rev-vdW-DF2 gives Sc2HfTe4 (Cmmm) a volume of the conventional unit cell of 389.4 Å³, a number of formula units Z of 2 and a volume per atom of 27.81 Å³.